Computed values

O3-lithium cobalt oxide by r²SCAN+U -> isochoric specific heat at 298 K 0.709 J/(g K)
gallium nitride (GaN), sodium on the gallium site, in the growth limit that most favours this defect by r²SCAN with HSE06 band edges (remark: further charges may be stable) -> formation energy with Fermi level in mid gap 4.26 eV